First-principles data

Pt2CuIn (P4/mmm) by r2SCAN meta-GGA => strongest Raman line efficiency 0 ×10⁻⁹ per cm per sr, total Raman efficiency 0 ×10⁻⁹ per cm per sr
LaBiTe (Pnma) by r2SCAN+rVV10 => gap slope with pressure -41.4 meV/GPa, calculated gap slope with log volume 2.28 eV, calculated least direct gap slope with log volume 2.24 eV, hydrostatic bulk modulus 55.1 GPa
YPd2Cu (I4/mmm) by r2SCAN meta-GGA => calculated band gap 0.0 eV
La2ON (R-3m) by DFT (PBEsol) => shear modulus 68 GPa, Young's modulus 176 GPa
Au8ZnGe2 (C2/m) by r2SCAN meta-GGA => plasma frequency 5.33 eV, rms Fermi velocity 8.48 ×10⁵ m/s, resistivity times mean free path 15.6 ×10⁻¹⁶ Ω m², lowest plasma frequency 5.24 eV, highest plasma frequency 5.41 eV, resistivity times mean free path along best axis 15.3 ×10⁻¹⁶ Ω m²
FeNi6Cu (P-6m2) by r2SCAN meta-GGA => volume 11 Å³/atom
BaPd (Pnma), at the lattice parameters of BaAu by r2SCAN meta-GGA => calculated band gap 0.0 eV
La3ZnAlS7 (P63) by r2SCAN shifted to the HSE06 gap => refractive index at long wavelengths 2.44, electronic permittivity 5.97, refractive index at 589 nm 2.57, birefringence at long wavelengths 0.095, birefringence at 589 nm 0.111, Abbe number 15
Sr2IrRuFe2Sn4 (C222) by r2SCAN meta-GGA (remark: doubtful) => lowest optical phonon at the zone centre (negative if imaginary) -65.55 cm⁻¹
quartz-type gallium arsenate, interstitial oxygen by HSE06 hybrid DFT => transition level above valence band (+2/0) 1.94 eV, transition level below conduction band (+2/0) 3.47 eV, transition level above valence band (0/-1) 3.66 eV, transition level below conduction band (0/-1) 1.74 eV, transition level above valence band (-1/-2) 3.85 eV, transition level below conduction band (-1/-2) 1.56 eV
CuGaGeTe4 (I-4) by r2SCAN+rVV10 => rms displacement along one axis at 0 K (Cu) 0.051 Å, rms displacement along one axis at 0 K (Ga) 0.046 Å, rms displacement along one axis at 0 K (Ge) 0.043 Å, rms displacement along one axis at 0 K (Te) 0.040 Å
La3Pt8Al (R3m) by r2SCAN meta-GGA => reflectance (450 nm) 52 %, reflectance (550 nm) 53 %, reflectance (633 nm) 51 %, reflectance (650 nm) 51 %